Calculated properties

r2SCAN+rVV10 fit to orders, mean field run on hexagonal Ba3MnSe5 (No. 176), transition: Néel finished: mean-field Néel temperature T_N from energy mapping = 222 K